Calculated properties

Task: estimate the r2SCAN+rVV10 result for P-3m1 HfS2(0001) on P63/mmc BN(0001).
Answer: work of separation (WoS) 0.30 J/m2, shortest distance across the interface 3.34 Å and interface dipole Δ 0.24 eV

Task: estimate the revPBE result for Cu2Y in #74.
Answer: shear modulus of a randomly oriented polycrystal 20.2 GPa, isotropic modulus of elasticity E 55.7 GPa, Poisson coefficient ν in the isotropic approximation 0.376, stiffness matrix element C11 119 GPa, stiffness matrix element C12 52.3 GPa and stiffness matrix element C13 79.9 GPa

Q: What does r2SCAN meta-GGA give for Zn2PdCaGe in #44?
A: The V_zz(Ca) is -0.24 ×10²¹ V/m², the EFG asymmetry parameter η at the Ca site is 0.61, the magnitude of C_Q(Ca) is 0.237 MHz, the highest Ca NQR frequency is 0.049 MHz, the V_zz(Pd) is -1.94 ×10²¹ V/m² and the EFG asymmetry parameter η at the Pd site is 0.42.

Task: estimate the r2SCAN+U shifted to the HSE06 gap result for KY2MnO5 in Immm.
Answer: calculated offset of the absorption onset above the band gap 0.34 eV, direct absorption onset at α = 10 μm⁻¹ 4.29 eV, α at 589 nm (direct transitions only) 0.00 per μm and ideal solar conversion efficiency of a 0.5 micron thick PV cell without phonon-assisted absorption 6.8 %

Q: What does r2SCAN meta-GGA give for a Cd substitutional on Ga in Ga2Ru2Sc in #127 (1 in 12)?
A: The substitution energy is 1.49 eV.

Task: estimate the r2SCAN+rVV10 result for TlLiCsI3 in #63.
Answer: number of electrons in occupied 5p states per Cs atom 6.0, DOS-weighted average of E − E_VBM over occupied Cs 5p states -7.91 eV, number of electrons in occupied 6s states per Tl atom 2.0, DOS-weighted average of E − E_VBM over occupied Tl 6s states -3.92 eV, number of electrons in occupied 6p states per Tl atom 1.0 and number of electrons in occupied 5p states per I atom 5.5

Q: What does vdW-DF3-opt1 give for Zn2Au2LaMg(11-20) in #164 (4.5 Å film)?
A: The E_vac − E_F is 4.13 eV.

Q: What does HSE06 with spin–orbit coupling give for electron transport in ZrBa2Se2S2 in #139?
A: The Seebeck coefficient (1e+18 cm⁻³ doping, 600 K) is -508 μV K⁻¹, the Seebeck coefficient (1e+19 cm⁻³ doping, 600 K) is -309 μV K⁻¹ and the Seebeck coefficient (1e+20 cm⁻³ doping, 600 K) is -117 μV K⁻¹.

Task: estimate the r2SCAN+U result for TiCuLa2O6 in #14.
Answer: E_form -3.12 eV atom⁻¹

Task: estimate the r2SCAN meta-GGA result for InScY4 in #11.
Answer: density of states at the Fermi level 0.82 per eV per atom

Task: estimate the r2SCAN meta-GGA result for RuZnTeO6 in #102 (at 600 K).
Answer: third- to second-order force ratio F_3/F_2 in percent at classical thermal displacements 19, percentage contribution of four-phonon processes to the scattering of heat-carrying phonons 9 and coherence contribution to lattice thermal conductivity in percent 8

Task: estimate the r2SCAN meta-GGA result for AuPdScY in #216.
Answer: λ at the reflectance dip 400 nm and reflectance at the dip 19 %

Task: estimate the r2SCAN and HSE06 result for Mn2SiS4 olivine.
Answer: optical permittivity ε_opt 5.65, ionic contribution to the dielectric constant 6.20, refraction index 2.38, Δn 0.105, reflectivity below the band gap 0.166 and electronic polarizability 20.0 Å³ per formula unit

Task: estimate the SevenNet-l3i5+D3(BJ) (machine-learned potential) result for LiNbO3-type zinc metagermanate in #161.
Answer: incompressibility 202 GPa

Task: estimate the r2SCAN+rVV10 result for Ru(0001) on Y2SiO5(001) (X2 oxyorthosilicate structure).
Answer: interfacial spacing d 1.62 Å

Q: What does r2SCAN meta-GGA give for PbFe2Ba3O9 in #164 (remark: not the ground state)?
A: The lowest optical-branch frequency at the BZ center (negative for an imaginary mode) is -190.9 cm^-1.

Q: What does r2SCAN with HSE06 band edges give for a Li substitutional on Mg in ZnMg2Se2S in #36 (remark: further charges may be stable)?
A: The emission FWHM at 300 K for electron capture in charge state 0 is 0.45 eV.

Q: What does r2SCAN meta-GGA give for CoAcN3 in #12?
A: The calculated min. direct gap is 0.73 eV and the calculated band-gap energy (incl. SOC) is 0.69 eV.

Q: What does r2SCAN meta-GGA give for Ca3H5Br in #63?
A: The effective electron mass in the b direction is 0.63 m_e, the m_e* along c is 0.87 m_e and the effective mass of electrons along the crystallographic a axis is 0.87 m_e.

Task: estimate the r2SCAN meta-GGA result for Sn2Au4CuSr in #166 (remark: elastically unstable).
Answer: elastic modulus c11 113 GPa, elastic modulus c12 73.6 GPa, elastic modulus c13 42.5 GPa, elastic modulus c33 82.1 GPa, elastic modulus c44 2.4 GPa and elastic modulus c14 -8.9 GPa

Q: What does r2SCAN meta-GGA give for Ga8Pt3Ca3 in #12?
A: The orbital-resolved DOS at E_F for Ca 3d (eV⁻¹ per Ca atom) is 0.27, the orbital-resolved DOS at E_F for Pt 5d (eV⁻¹ per Pt atom) is 0.20, the orbital-resolved DOS at E_F for Ga 4s (eV⁻¹ per Ga atom) is 0.045 and the orbital-resolved DOS at E_F for Ga 4p (eV⁻¹ per Ga atom) is 0.30.

Q: What does r2SCAN+U shifted to the HSE06 gap give for CaCo2F6 in P-31m?
A: The static refractive index n(0) is 1.49, the optical permittivity ε_opt is 2.21, the refractive index n (λ = 589 nm) is 1.50, the Δn (long-wavelength limit) is 0.026, the optical anisotropy Δn (589 nm) is 0.027 and the ν_d is 77.

Q: What does r2SCAN+rVV10 give for Sr6PdN in C2/m?
A: The E_coh per atom is 2.99 eV atom⁻¹ and the crystallographic density D_x is 3.51 g/cm3.

Task: estimate the r2SCAN meta-GGA result for Zn6PdLa in #123.
Answer: average partial charge on lanthanum by Bader partitioning 1.48 e, average partial charge on palladium by Bader partitioning -0.80 e and average partial charge on zinc by Bader partitioning -0.11 e